DFT results

| Crystal | Space group | Method | Result |
|---|---|---|---|
| rock-salt ZrC | Fm-3m | GGA-PBEsol | volume of the unit cell 101.9 Å³; number of formula units Z 4; volume per atom 12.74 Å³ |
| Cd5S2Se2Te | R3m | PET-OMat-S+D3(BJ) (machine-learned potential) | volume of the unit cell (hexagonal axes, 30 atoms) 851.3 Å³ |